DFT results

Ta2VRu5 (space group Pbam)
functional: PET-OMat-S (machine-learned potential)
lowest optical phonon frequency at Γ (imaginary shown as negative): 63.31 cm-1

MgPb3Sn2Te6 (space group P3m1)
functional: PBEsol
lowest optical phonon frequency at Γ (imaginary shown as negative): 30.08 cm-1

SnGe2C (space group R3m)
functional: PBEsol
lowest optical phonon frequency at Γ (imaginary shown as negative): 71.70 cm-1

Sr2BeP2 (space group Cmc2_1)
functional: PET-OMat-S (machine-learned potential)
lowest optical phonon frequency at Γ (imaginary shown as negative): 73.98 cm-1